When NaTlPbCl6 (P-31c) is calculated with r2SCAN+rVV10, the 6s-projected electron count per Tl site in the occupied bands is 1.0, the Tl 6s-band center vs. VBM (occupied states) is -6.03 eV, the 6p-projected electron count per Tl site in the occupied bands is 1.3, the 6s-projected electron count per Pb site in the occupied bands is 2.0, the Pb 6s-band center vs. VBM (occupied states) is -5.55 eV and the 6p-projected electron count per Pb site in the occupied bands is 1.2.
We ran r2SCAN on hexagonal Na2SeS (P-6m2) and found that its 4p-projected electron count per Se site in the occupied bands is 4.8, its Se 4p-band center vs. VBM (occupied states) is -2.18 eV, its 3p-projected electron count per S site in the occupied bands is 4.8 and its S 3p-band center vs. VBM (occupied states) is -2.63 eV.
When monoclinic Pd5Te6 (C2/m) is calculated with r2SCAN, the 4d-projected electron count per Pd site in the occupied bands is 9.2, the occupied Pd 4d band center relative to the Fermi level is -3.16 eV, the 5s-projected electron count per Te site in the occupied bands is 1.8, the occupied Te 5s band center relative to the Fermi level is -11.64 eV, the 5p-projected electron count per Te site in the occupied bands is 4.1 and the occupied Te 5p band center relative to the Fermi level is -3.39 eV.
When TlYHgF6 (P312) is calculated with r2SCAN, the 5d-projected electron count per Hg site in the occupied bands is 9.9, the Hg 5d-band center vs. VBM (occupied states) is -4.23 eV, the 2p-projected electron count per F site in the occupied bands is 5.6 and the F 2p-band center vs. VBM (occupied states) is -2.67 eV.
When orthorhombic TlRhPaS3 (Cmcm) is calculated with r2SCAN, the 5f-projected electron count per Pa site in the occupied bands is 1.7, the occupied Pa 5f band center relative to the Fermi level is -1.77 eV, the 3p-projected electron count per S site in the occupied bands is 4.3 and the occupied S 3p band center relative to the Fermi level is -3.74 eV.
We ran r2SCAN on cubic ZrNiRhZn (F-43m) and found that its 4d-projected electron count per Zr site in the occupied bands is 3.2, its occupied Zr 4d band center relative to the Fermi level is -2.95 eV, its 3d-projected electron count per Ni site in the occupied bands is 8.9, its occupied Ni 3d band center relative to the Fermi level is -2.11 eV, its 4d-projected electron count per Rh site in the occupied bands is 8.5 and its occupied Rh 4d band center relative to the Fermi level is -2.96 eV.
When monoclinic Ir3Zn22 (C2/m) is calculated with r2SCAN, the 5d-projected electron count per Ir site in the occupied bands is 8.6, the occupied Ir 5d band center relative to the Fermi level is -3.03 eV, the 3d-projected electron count per Zn site in the occupied bands is 10 and the occupied Zn 3d band center relative to the Fermi level is -7.69 eV.
We ran r2SCAN on Ba3Sr2Pd3 (Cm) and found that its 5p-projected electron count per Ba site in the occupied bands is 6.0, its occupied Ba 5p band center relative to the Fermi level is -14.13 eV, its 4d-projected electron count per Pd site in the occupied bands is 9.7 and its occupied Pd 4d band center relative to the Fermi level is -2.73 eV.